Crystal; Symmetry; Functional; Result
Zr2Ta2B15; P-6m2; r2SCAN meta-GGA; volume of the conventional unit cell (19 atoms) 165.1 Å³
TiMoP2; P-3m1; MS2; "unit-cell volume (4 atoms) 58.78 Å³; volume per atom 14.70 Å³"
BaAuSn; P63/mmc; PET-MAD-S 1.6 (machine-learned potential); volume of the conventional unit cell (Z = 2) 190.0 Å³
Nd2Te3; Pnma; SCAN; cell volume V (Z = 4) 656.4 Å³